Computed values

## MnCaB2O5 [P21/c]
r2SCAN+U results
bulk modulus B_0: 105 GPa